DFT results

When Rh3Sn (space group Pm-3m) is calculated with SCAN+rVV10, the cell volume (4 atoms) is 59.61 Å³ and the volume per atom is 14.90 Å³.
When SnGe3S2Se2 (space group R3m) is calculated with DFT (r2SCAN) (remark: doubtful: it relaxed to a cell whose proportions differ from the given one's by over 8%), the cell volume (hexagonal axes, 24 atoms) is 569.6 Å³.
When rock-salt GeTe is calculated with DFT-PBEsol, the cell volume is 205.8 Å³ and the number of atoms in the cell is 8.
We ran SevenNet-0 (machine-learned potential) on Ti2In2O7 (space group C2/m) and found that its cell volume is 311.9 Å³ and its number of atoms in the cell is 22.
When GaZnPd2Y4 (space group R-3m) is calculated with DFT (r2SCAN), the cell volume (hexagonal axes) is 531.0 Å³ and the number of formula units Z is 3.
When W2SeTe3 (space group P3m1) is calculated with PBE+D3(BJ), the cell volume is 138.5 Å³ and the number of formula units Z is 1.
We ran DFT (LDA) on PtZrSe4 (space group P2_1/m) and found that its cell volume is 268.3 Å³ and its number of formula units Z is 2.
When Bi3Sb (space group R3m) is calculated with r2SCAN+rVV10, the cell volume (hexagonal axes) is 411.8 Å³ and the number of formula units Z is 3.
We ran DFT (r2SCAN) on AuCs2F4 (space group P4/mmm) and found that its cell volume is 178.0 Å³ and its number of formula units Z is 1.
We ran RPBE on NbInC2 (space group P6_3mc) and found that its cell volume (Z = 2) is 127.8 Å³.
When VAlO4 (space group C2/m) is calculated with DFT (r2SCAN), the cell volume (Z = 4) is 375.8 Å³ and the volume per atom is 15.66 Å³.
When Bi2NiFeZr4 (space group Pm) is calculated with N12, the cell volume (8 atoms) is 162.3 Å³.
We ran PET-OMat-S (machine-learned potential) on NiRh2Cs2S4 (space group Cm) and found that its cell volume is 941.2 Å³, its number of formula units Z is 4 and its volume per atom is 26.14 Å³.
When Rh5IrV2 (space group I4/mmm) is calculated with PET-OMAD-S (machine-learned potential), the cell volume is 212.5 Å³ and the number of atoms in the cell is 16.
We ran r2SCAN+rVV10 on AlNaRb2O3 (space group C2/m) and found that its cell volume (Z = 4) is 474.0 Å³.
When Sr3HfV2O9 (space group C2) is calculated with r2SCAN+U, the cell volume (Z = 2) is 368.7 Å³.
We ran SCAN on C15 Al2Y and found that its cell volume is 484.6 Å³ and its number of atoms in the cell is 24.
We ran HSE06+D3 on SnNaAs (space group R3m) and found that its cell volume (hexagonal axes, Z = 3) is 233.8 Å³.
When Rh3Sc2Ge (space group R-3m) is calculated with MACE-MPA-0 (machine-learned potential), the cell volume (hexagonal axes) is 299.3 Å³ and the number of formula units Z is 3.
We ran DFT (LDA) on Ni3Sn-type Mg0.75Cd0.25 and found that its cell volume is 161.5 Å³, its number of atoms in the cell is 8 and its volume per atom is 20.19 Å³.
When Nb2TaN3 (space group P-62m) is calculated with DFT (r2SCAN), the cell volume (Z = 1) is 65.01 Å³ and the volume per atom is 10.84 Å³.
When Zn2As2O7 (space group C2/m) is calculated with PET-MAD-S 1.6 (machine-learned potential), the cell volume (Z = 2) is 260.6 Å³ and the volume per atom is 11.85 Å³.
We ran DFT-PBEsol on CsCl-type TlLi and found that its cell volume is 39.94 Å³, its number of formula units Z is 1 and its volume per atom is 19.97 Å³.
When Sc3S4 (space group C2/m) is calculated with DFT (r2SCAN), the cell volume is 282.1 Å³, the number of atoms in the cell is 14 and the volume per atom is 20.15 Å³.
We ran PET-OMat-S (machine-learned potential) on ZnNiZrSc (space group P4mm) and found that its cell volume is 69.51 Å³, its number of atoms in the cell is 4 and its volume per atom is 17.38 Å³.
When PtSrSbH (space group P3m1) is calculated with DFT (r2SCAN), the cell volume is 83.12 Å³ and the number of atoms in the cell is 4.
We ran DFT (LDA) on In3CuAs2Se2 (space group P-4m2) and found that its cell volume is 202.1 Å³, its number of formula units Z is 1 and its volume per atom is 25.26 Å³.
When Ni9Nb2Ti4 (space group Cm) is calculated with DFT (r2SCAN), the cell volume is 384.6 Å³, the number of formula units Z is 2 and the volume per atom is 12.82 Å³.
We ran DFT-PBEsol on TiHfGe2O8 (space group I-42m) and found that its cell volume is 242.0 Å³ and its number of atoms in the cell is 24.
We ran DFT (r2SCAN) on HfGeO4 (space group P4/nbm) and found that its cell volume is 121.3 Å³, its number of formula units Z is 2 and its volume per atom is 10.11 Å³.
When WV3B8 (space group P6/mmm) is calculated with DFT-PBEsol, the cell volume (Z = 1) is 95.31 Å³.
When CuLiBa2As2 (space group Amm2) is calculated with hybrid DFT (HSE06), the cell volume (Z = 4) is 731.5 Å³.